PET-OMat-S (machine-learned potential) gives Na2Ga2OSe3 (space group C2, monoclinic) a unit-cell volume of 372.3 Å³ and a number of formula units Z of 2.